Calculated properties

HSE predicts that SmAlGe2O7 [P21/c] (remark: 4f moments left out) has a magnetic moment per atom of 0.00 μB/atom. rSCAN gives hexagonal ZrNbMoN₃ [P6₃22] a DOS within ~0.4 eV of E_F of 0.303 states/eV per atom. r²SCAN and r²SCAN+rVV10 predicts that CsHf2Br9 [P2/c] has a static dielectric constant of 6.1. r²SCAN+U predicts that orthorhombic Rb₄YPu₃O₁₂ [Immm] has an E_hull of 45 meV atom⁻¹ and a ρ_calc of 7.06 g/cc. r²SCAN predicts that tetragonal Co₅Ga₄Ge [P4/mmm] has a plasma energy of 4.30 eV, an rms band velocity at the Fermi level of 4.93 ×10⁵ m/s, an electrical resistivity times electron MFP of 13.8 ×10⁻¹⁶ Ω m², a smallest principal plasma frequency of 2.80 eV, a maximum Drude plasma frequency of 4.88 eV and a ρ_0λ along the best axis of 10.7 ×10⁻¹⁶ Ω m². HSE06+D3 predicts that orthorhombic CO₂ [Pbcn] (at 4.5 GPa) has a calculated E_g (direct) of 8.611 eV. r²SCAN + spin-orbit coupling gives tetragonal AgGaTe₂ [I4̄2d] (remark: The undoped crystal's own electrons and holes change the coefficient by 10 μV/K or more up to 10¹⁸ per cm³ at 900 K, and the second set's often at heavier doping and lower temperature too. Those values hang on the gap, and on giving electrons and holes the same relaxation time. r2SCAN usually makes a gap too narrow. HSE06 gives these bands a gap of 1.05 eV) a S (undoped, 600 K) of -345 uV/K and a S (undoped, 900 K) of -224 uV/K. r²SCAN predicts that orthorhombic LiMnH₃ [Pmmn] has a DOS at E_F of 0.15 per eV per atom. r²SCAN+U predicts that triclinic Co₃Cr₄(PO₄)₆ [P1̄] has a compression modulus of 145 GPa. r²SCAN predicts that rhombohedral Ca₂Ag₉In [R3̄m] has a mean atomic volume of 20.9 Å³/atom. HSE predicts that F incorporated on the O sublattice in Aurivillius-phase CaBi₂Ta₂O₉ [Cmc2₁] (site 4a at 0 0.33 0.43) (remark: further charges may be stable) has a (1+/0) donor level above the valence band of 4.25 eV and a (1+/0) donor level below the conduction band of 0.00 eV. r²SCAN with HSE06 band edges gives O vacancy in LaAlO3 [Cmcm] (site 8f at 0 0.31 0.09) a 0–0 transition energy for electron capture starting from charge state +2 of 3.39 eV, a reorganization energy for electron capture by the q = +2 defect of 1.49 eV, an average vibrational quantum for electron capture by a centre of charge +2 of 51 meV, a lower limit on the Huang–Rhys factor for electron capture by a center of charge +2 of 29.1, a classical barrier height E_b for radiationless electron capture at defect charge +2 of 0.61 eV and a peak emission energy E_em for electron capture at charge +2 (if radiative) of 1.90 eV. r²SCAN predicts that cubic TiVPtZn [F4̄3m] has a m(Ti) of 0.27 μB, a m(V) of 2.28 μB and a m(Pt) of 0.05 μB. r²SCAN predicts that hexagonal ScNiZn [P6̄2m] has a compression modulus of 113 GPa. DFT-LDA predicts that monoclinic Sn₂Si₃C₃ [Pm] has a DOS within ~0.2 eV of E_F of 0.182 states/eV per atom. the bands' velocities (r²SCAN, with PBEsol's spin-orbit correction) gives D023 HfAl₃ (spin-orbit: if heavy) a r2SCAN plasma frequency of 4.59 eV. r²SCAN gives tetragonal FePd₅Cu₄ [P4/mmm] an iron electric field gradient (V_zz) of 1.72 ×10²¹ V/m² and a Fe quadrupolar asymmetry parameter η_Q of 0.00. r²SCAN gives hexagonal Ir₉In₅B₄ [P6̄2m] a formation energy per atom of -0.29 eV/atom. a dielectric-dependent hybrid + spin-orbit coupling predicts that the junction between LaGa₀.₇₅In₀.₂₅O₃ and K₀.₅Ag₀.₅NbO₃, coherently strained to (001)-oriented K₀.₅Ag₀.₅NbO₃ has a VBO (LaGa₀.₇₅In₀.₂₅O₃ relative to K₀.₅Ag₀.₅NbO₃) of -0.426 eV, a calculated band gap E_g of LaGa₀.₇₅In₀.₂₅O₃ of 5.510 eV and a calculated band gap E_g of K₀.₅Ag₀.₅NbO₃ of 2.731 eV. r²SCAN gives hexagonal Ti₆CuP₂ [P6̄2m] a real part of the dielectric constant at a wavelength of 633 nm of 0.83 and an optical dielectric constant (imaginary part, 633 nm) of 23. r²SCAN+rVV10 predicts that P2₁/c La₂SiO₅(010) covered by P2₁3 RhSi(110) has a shortest interatomic distance across the interface of 1.70 Å and an interfacial dipole of 1.82 eV. PET-OMat-S (machine-learned potential) predicts that rhombohedral NaRhSe₂ [R3m] has a min. optical phonon freq. at Γ (imag. as negative) of 103.7 cm⁻¹, a directionally averaged lattice thermal conductivity κ_L at 300 K of 4.257 W/m-K, a κ_lat ⊥ c at 300 K of 5.640 W/m-K, a c-axis phonon thermal conductivity κ_ph at T = 300 K of 1.491 W/m-K and a mean phonon thermal conductivity κ_ph at 300 K, excluding phonon-isotope scattering of 4.301 W/m-K. r²SCAN+U gives tetragonal Ba₂CuAmO₆ [I4/m] a formation energy per atom of -2.44 eV/atom. r²SCAN gives orthorhombic YMn₆Ga₆ [Imm2] an yttrium electric field gradient (V_zz) of 2.49 ×10²¹ V/m² and an Y quadrupolar asymmetry parameter η_Q of 0.74.